According to LDA, AlAsGa2N2 in P3m1 has a volume of 13.8 Å³ per atom.